First-principles data

We ran HSE06+BSE on CdAlSiN3 (space group P21) (+3% (100) biaxial strain) and found that its refractive index at 589 nm with excitons is 2.329.
We ran r²SCAN+rVV10 on C14H14ClN3O (space group P-1) and found that its field gradient Vzz (O) is -12.5 ×10²¹ V/m², its field gradient's asymmetry (O) is 0.77, its quadrupole coupling size (O) is 7.76 MHz, its highest NQR line (O) is 2.13 MHz, its field gradient Vzz (Cl) is 34.8 ×10²¹ V/m² and its field gradient's asymmetry (Cl) is 0.09.
We ran r²SCAN+rVV10 on Ba4InBi4 (space group P42/nmc) and found that its states at the Fermi level per eV per atom of its element (Ba 5d) is 0.20, its states at the Fermi level per eV per atom of its element (In 5s) is 0.002, its states at the Fermi level per eV per atom of its element (In 5p) is 0.012, its states at the Fermi level per eV per atom of its element (Bi 6s) is 0.004 and its states at the Fermi level per eV per atom of its element (Bi 6p) is 0.95.
We ran HSEsol on TaCuGeSi (space group P4/nmm) and found that its lowest optical phonon at the zone centre (negative if imaginary) is 90.86 cm⁻¹.
We ran r2SCAN meta-GGA on amorphous Al2O3 with a largely disordered Zr3Os metal gate, interfacial oxygen 4.5 nm⁻² (remark: a learned potential made the glass; this method failed its lab check) and found that its effective work function is 3.737 eV.
We ran r²SCAN+U+rVV10 on K2NaVI6 (space group R-3) and found that its magnetisation is 0.061 T.
We ran r2SCAN meta-GGA on ordered AgGa2.5Al2.5 (space group C2/m) and found that its unscreened plasma energy of free electrons is 7.16 eV, its least unscreened plasma energy over polarisations is 5.51 eV, its lowest plasmon is 13.71 eV, its plasmonic quality −ε1/ε2 at 633 nm is 1.5, its sunlight absorbed by an opaque piece is 15 % and its daylight through a 10 nm film is 11 %.
When RbBrF2 (space group R-3m) (-0.75% (0001) biaxial strain) is calculated with DFT (PBEsol), the lowest optical phonon at the zone centre (negative if imaginary) is 66.90 cm⁻¹, the mean electronic relative permittivity is 2.181, the long-wavelength refractive index (mean over directions) is 1.477 and the birefringence (extraordinary less ordinary index) is 0.200.